BaBiAtO<sub>6</sub> [#149] by r²SCAN -> volume per atom 18.0 Å³ per atom
Sc<sub>3</sub>Rh<sub>2</sub>Ir [#164] by r²SCAN -> calculated E<sub>gap</sub> 0.00 eV
Sr4IrO6 [R-3c], Br substituting for O, 1 in 24 by MS1 -> M<sub>tot</sub> per cell 3 Bohr magnetons, largest on-site spin moment 0.632 Bohr magnetons
BaAl<sub>4</sub>Se<sub>7</sub> [#7] by r2SCAN0 -> heat of formation -1.40 eV/atom
Y<sub>3</sub>Pd<sub>2</sub>Al [#123] by r²SCAN (remark: metallic, and in good metals electrons carry most of the heat) -> ratio of bulk modulus to shear modulus 2.52, longitudinal speed of sound 4.47 km/s, transverse sound velocity 2.28 km/s, average acoustic velocity 2.55 km/s, T<sub>Debye</sub> 270 K, minimum lattice thermal conductivity κ<sub>min</sub> 0.63 W/m-K
C<sub>21</sub>H<sub>17</sub>N [#2] by r2SCAN+rVV10 -> hole effective mass m<sub>h</sub>* at 3° from [010] 14 m0
GeMoO<sub>4</sub> [#109] by r2SCAN+U shifted to the HSE06 gap -> calculated absorption onset energy minus bandgap 0.56 eV, direct absorption edge (α = 10 μm⁻¹) 1.45 eV, direct absorption coefficient at 589 nm 14 per μm, ideal solar cell efficiency for a 0.5 μm thick absorber with direct absorption only 12.3 %
K<sub>3</sub>B<sub>6</sub>O<sub>10</sub>Br [#160], Br self-interstitial, in the growth that favours it most by r2SCAN with HSE06 band edges -> formation energy with the Fermi level at midgap 2.72 eV
ScAl [#82] by r²SCAN -> D<sub>calc</sub> 3.10 g/cm^3, formation energy ΔE<sub>cp</sub> relative to the most competing phases 44 meV/atom, E<sub>coh</sub> per atom 4.24 eV/atom, density of states at the Fermi level 0.54 per eV per atom
alpha-ThSi2-type lanthanum disilicide [#141] by LAK -> density of electronic states g(E) within roughly 0.2 eV on either side of the Fermi level 0.411 states/eV per atom
VMo<sub>2</sub>Cr<sub>3</sub> [#65] by r²SCAN -> density of states at the Fermi energy 0.39 per eV per atom
SrCa<sub>2</sub>Ti<sub>2</sub>O<sub>7</sub> [#139] by r²SCAN -> Fröhlich coupling constant α for electrons 2.60, polaron binding energy E<sub>pol</sub> (electron) 200 meV, electron-polaron mass m<sub>pol</sub> 1.6 m0, Fröhlich coupling constant α for holes 3.39, hole polaron stabilization energy 269 meV, hole effective mass including the polaron correction 3.4 m0